Q: What does PBEsol give for Ag substituting for Na (site 1 of 2) in Na2Li2NpO5 (space group Cm, No. 8) (1 in 8)?
A: The cell length a is 10.14 Å, the cell parameter along the b axis is 4.470 Å, the c lattice constant is 7.211 Å, the average of the 6 shortest interatomic distances from the doping site is 2.422 Å and the ΔV/V (per-atom volumes) is 0.436 %.